Ba3NS [C2/c]; r2SCAN+rVV10 shifted to the HSE06 gap; index of refraction along b at a wavelength of 589 nm 2.36; real part of the refractive index at 589 nm with the electric field 24° off the a axis 2.39; refractive index n for 589 nm light polarised at 32° to the c axis 2.78
C11H12O7S [P21/m]; r2SCAN+rVV10 shifted to the HSE06 gap; index of refraction along b at a wavelength of 589 nm 1.52; refractive index n for 589 nm light polarised at 25° to the c axis 1.82; real part of the refractive index at 589 nm with the electric field 32° off the a axis 1.89
C13H9AuCl3N [P-1]; r2SCAN+rVV10 shifted to the HSE06 gap; real part of the refractive index at 589 nm with the electric field 39° off the a axis 1.95; refractive index n for 589 nm light polarised at 26° to the c axis 2.23; real part of the refractive index at 589 nm with the electric field 51° off the a axis 2.43
C18H34CoN4O14 [P-1]; r2SCAN+rVV10 shifted to the HSE06 gap; real part of the refractive index at 589 nm with the electric field 18° off the a axis 1.47; refractive index n for 589 nm light polarised at 16° to the c axis 1.63; refractive index at 589 nm in a direction 11° from the b axis 1.73